Computed values

When Na2InCrSe4 (space group P2/m, No. 10) is calculated with r2SCAN, the electron mass (along b) is 0.52 m_e, the electron mass (at 11° from a) is 0.91 m_e and the electron mass (at 11° from the normal to the ab plane) is 1.8 m_e.